DFT results

Lu2NS in P63/mmc by r2SCAN => distance between the nearest lutetium and nitrogen atoms 2.38 Å, distance between the nearest lutetium and sulfur atoms 2.71 Å
columbite-type MgNb₂O₆ by r2SCAN => distance between the nearest niobium and oxygen atoms 1.80 Å, distance between the nearest magnesium and oxygen atoms 2.07 Å
TaVWMo₃ in P2₁/m, no. 11 by r2SCAN => dNN(Mo–Mo) 2.65 Å, distance between the nearest vanadium and molybdenum atoms 2.67 Å, dNN(W–W) 2.69 Å, distance between the nearest tantalum and tungsten atoms 2.74 Å
Ba₃LaScS₆ in R3̄c, no. 167 by r²SCAN+rVV10 => distance between the nearest scandium and sulfur atoms 2.60 Å, distance between the nearest lanthanum and sulfur atoms 2.88 Å, distance between the nearest barium and sulfur atoms 3.18 Å
SrAgBeF₅ in Cmcm, no. 63 by r2SCAN => distance between the nearest beryllium and fluorine atoms 1.55 Å, distance between the nearest silver and fluorine atoms 2.20 Å, distance between the nearest strontium and fluorine atoms 2.39 Å
Ba₂LaMoO₆ in C2/m, no. 12 by r²SCAN+U => distance between the nearest molybdenum and oxygen atoms 1.91 Å, distance between the nearest lanthanum and oxygen atoms 2.36 Å, distance between the nearest barium and oxygen atoms 2.75 Å
AgPdSe₄ in P2/c, no. 13 by r2SCAN => dNN(Se–Se) 2.40 Å, distance between the nearest palladium and selenium atoms 2.45 Å, distance between the nearest silver and selenium atoms 2.61 Å
K₃Nd₃P₄S₁₆ in C2/c, no. 15 by r²SCAN+rVV10 => distance between the nearest phosphorus and sulfur atoms 2.02 Å, distance between the nearest neodymium and sulfur atoms 2.84 Å, distance between the nearest potassium and sulfur atoms 3.17 Å
RbLuFeO₃ in Cmcm, no. 63 by r²SCAN+U => distance between the nearest iron and oxygen atoms 1.96 Å, distance between the nearest lutetium and oxygen atoms 2.25 Å, distance between the nearest rubidium and oxygen atoms 2.96 Å
Ta3NiC in Cmcm by r2SCAN => distance between the nearest tantalum and carbon atoms 2.17 Å, distance between the nearest tantalum and nickel atoms 2.53 Å
Rb3WO3F3 in R3 by r2SCAN => distance between the nearest tungsten and oxygen atoms 1.78 Å, distance between the nearest tungsten and fluorine atoms 2.09 Å, distance between the nearest rubidium and fluorine atoms 2.70 Å
PdCrTaO₆ in P4₂nm, no. 102 by r²SCAN+U => distance between the nearest chromium and oxygen atoms 1.96 Å, distance between the nearest tantalum and oxygen atoms 1.96 Å, distance between the nearest palladium and oxygen atoms 1.99 Å